compound	symmetry	method	constant-volume heat capacity (Cv, 50 K) [J/(mol K)]	constant-volume heat capacity (Cv, 100 K) [J/(mol K)]	constant-volume heat capacity (Cv, 200 K) [J/(mol K)]	constant-volume heat capacity (Cv, 298 K) [J/(mol K)]	constant-volume heat capacity (Cv, 600 K) [J/(mol K)]	constant-volume heat capacity (Cv, 1000 K) [J/(mol K)]	measured
As₂Mg	I4₁22	r²SCAN	20.7	44.4	63.9	69.6	73.5	74.4	-
HoNaS₂	R3̄m	r²SCAN	24.4	58.8	85.6	92.8	98.0	99.2	-
B₂Ir₂La	Fddd	r²SCAN	31.0	60.5	88.5	103.0	118.0	122.0	-
copper(II) diselenite (CuSe2O5)	C2/c	r²SCAN+rVV10	32.8	71.2	123.2	152.0	184.0	193.6	-
CdCuDy	P6̄2m	r²SCAN	37.5	60.9	70.8	72.9	74.4	74.7	-
AlPSe	C2/m	r²SCAN+rVV10	17.4	36.0	57.3	65.4	72.3	73.8	-
strontium zinc oxysulfide (SrZnOS)	P6₃mc	r²SCAN	23.6	51.2	78.0	88.0	96.4	98.4	-
BiFeO₆Pt	P3̄1c	r²SCAN+U	26.1	70.2	136.8	173.7	208.8	218.7	-
ordered PtCd₀.₅Zn₀.₅	P4/mmm	r²SCAN	21.0	37.8	46.2	48.2	49.4	49.8	-
cubic barium difluoride (BaF2)	-	r²SCAN	18.3	44.1	64.2	69.6	73.5	74.4	heat capacity = 71.1 J/(mol K) (300.7 K)
Ca5Sn2P6	Pbam	r²SCAN	74	185	274	299	317	322	-
O₇P₂Ru	P1̄	r²SCAN	18	55	115	155	212	234	-
beryllium diphosphide (BeP2)	C2/c	r²SCAN	4.2	17.1	40.5	54.3	68.7	72.6	-
Cu3TaTe3S	R3m	r²SCAN+rVV10	72.8	136.8	177.6	188.8	196.8	198.4	-
RbS₄Y	P4/nbm	r²SCAN	40.2	87.0	124.2	136.8	145.8	148.2	-
BaO₅Sr₂Ti	Immm	r²SCAN	38.7	94.5	160.2	189.0	214.2	220.5	-
Sc3SnB	Pm-3m	r²SCAN	26.5	62.5	95.0	108.0	120.0	123.0	-
Al₃Bi₅Cl₁₂	R3̄c	r²SCAN+rVV10	228	340	424	458	488	494	-
IrPTe	P2₁3	r²SCAN	13.8	37.2	59.4	66.9	72.6	74.1	-
Se2Cl2	P21/c	r²SCAN+rVV10	48.0	71.2	88.8	94.4	98.4	99.2	-
CsP₇	Pbcm	r²SCAN+rVV10	53.6	91.2	145.6	170.4	191.2	196.8	-
HfLa₂O₅	Cmcm	r²SCAN	33.6	80.8	138.4	164.8	189.6	196.0	-
Al₂BiS₄	P4/nnc	r²SCAN	40.6	82.6	130.9	151.2	168.0	172.2	-
Sr3SiP4	Pnma	r²SCAN	52.0	112.8	164.0	180.8	194.4	197.6	-